Calculated properties

When orthorhombic AlAsO<sub>4</sub> [Cmmm, No. 65] is calculated with PBEsol on HSE06 bands + spin-orbit coupling, the μ<sub>n</sub> (directional avg., T = 300 K) is 319.9 cm2/V·s.
We ran PBEsol on HSE06 bands + spin-orbit coupling on monoclinic AlScN<sub>2</sub> [C2/m, No. 12] (under uniaxial strain of +1% in the [100] direction) and found that its μ<sub>n</sub> (directional avg., T = 300 K) is 272.7 cm2/V·s, its μ<sub>n</sub> (∥ stress, 300 K) is 322.3 cm2/V·s, its μ<sub>n</sub> (⊥ stress, avg., 300 K) is 247.9 cm2/V·s, its directionally averaged hole mobility at 300 K is 187.2 cm2/V·s, its μ<sub>h</sub> along the stress axis at 300 K is 141.4 cm2/V·s and its mean transverse hole mobility μ<sub>h</sub> (⊥ loading axis, T = 300 K) is 210.0 cm2/V·s.
We ran PBEsol on HSE06 bands + spin-orbit coupling on orthorhombic SiC [Imm2, No. 44] (pressurized to 4 GPa) and found that its μ<sub>n</sub> (directional avg., T = 300 K) is 1909 cm2/V·s. In experiments on SiC (phase not stated) at ambient pressure, the electron mobility is 1000 cm²/(V s).
We ran PBEsol on HSE06 bands + spin-orbit coupling on monoclinic AlBN<sub>2</sub> [Cm, No. 8] and found that its μ<sub>n</sub> (directional avg., T = 300 K) is 151.5 cm2/V·s.